Formula & Symmetry & Functional & Real part of the dielectric function at 633 nm & Imaginary part of the relative permittivity at 633 nm \\
\hline
Rh & - & r²SCAN & -42 & 33 \\
orthorhombic BaSi & No. 63 & r²SCAN & 7.3 & 12 \\
rhombohedral Mn$_2$Ni$_3$As & No. 166 & r²SCAN & -5.7 & 22 \\
tetragonal BaLa$_2$Mg & No. 99 & r²SCAN & -10 & 16 \\
orthorhombic Ag$_3$In$_3$Ga$_8$ & No. 71 & r²SCAN & -34 & 30 \\
triclinic Zr$_6$ZnN & No. 2 & r²SCAN & 0.75 & 24 \\
monoclinic LiTi$_2$O$_4$ & No. 10 & r2SCAN+U & 2.8 & 0.67 \\
orthorhombic La$_2$NiRu$_2$ & No. 71 & r²SCAN & 5.4 & 31 \\
Ba2Ag3ZnAl4 & P-4m2 & r²SCAN & -10 & 15 \\
monoclinic Pt$_3$Ag$_4$ & No. 12 & r²SCAN & -8.5 & 18 \\
IrCuGaAl & Cmme & r²SCAN & 13 & 28 \\
Li2PtGa2 & R-3m & r²SCAN & -8.5 & 15 \\
tetragonal SrAgAs & No. 109 & r2SCAN+rVV10 & 18 & 12 \\
tetragonal CaSn$_2$Ge & No. 123 & r²SCAN & -29 & 22 \\
trigonal Hf$_2$CuAuGa$_2$ & No. 156 & r²SCAN & 4.9 & 26 \\
orthorhombic Ba$_2$Ag$_5$In$_5$ & No. 38 & r²SCAN & -7.5 & 20 \\
Mg2Pd4Pt2B & I4/mmm & r²SCAN & -11 & 23 \\
tetragonal Mg$_4$Rh$_5$Ga & No. 123 & r²SCAN & -4.2 & 12 \\
Zr3Rh5 & Cmmm & r²SCAN & 4.2 & 23 \\
orthorhombic Sr$_2$MgPt & No. 63 & r²SCAN & -6.9 & 9.5 \\
orthorhombic CaSn$_2$Se$_4$ & No. 63 & r2SCAN+rVV10 & 11 & 4.7 \\
orthorhombic CaCu$_3$Al$_2$ & No. 63 & r²SCAN & -8.6 & 19 \\
orthorhombic Y$_2$ScAu & No. 44 & r²SCAN & -1.8 & 12 \\
NbWSeS3 & Pm & r2SCAN+rVV10 & 12 & 0.89 \\
orthorhombic La$_3$PdAu$_2$Hg$_2$In & No. 38 & r²SCAN & -8.0 & 15 \\
Sr2RuRhSi2 & P-4m2 & r²SCAN & -0.26 & 9.8 \\
tetragonal Pd$_{12}$AuIn$_3$ & No. 123 & r²SCAN & -7.7 & 18 \\
Ti4AlSnN2 & P-6m2 & r²SCAN & 4.8 & 21 \\
tetragonal Y$_2$NiGa$_7$ & No. 99 & r²SCAN & -3.5 & 31 \\
orthorhombic NiGeAs & No. 31 & r²SCAN & 13 & 30 \\
tetragonal Sc$_5$CuAu$_4$ & No. 123 & r²SCAN & -3.2 & 5.9 \\
tetragonal BaCu$_6$As$_4$ & No. 139 & r²SCAN & -4.8 & 2.6 \\